Calculated properties

BSE on r²SCAN run on (NO2)H3F4 in R3, rhombohedral finished: linear dichroism at the N 1s absorption edge = 23.284 Mb, BSE depth of the lowest-energy N K-edge XAS peak below the CBM = 10 eV
BSE on r²SCAN run on (HF)(NOF3) in P21, monoclinic finished: linear dichroism at the N 1s absorption edge = 19.385 Mb, BSE depth of the lowest-energy N K-edge XAS peak below the CBM = 6.9 eV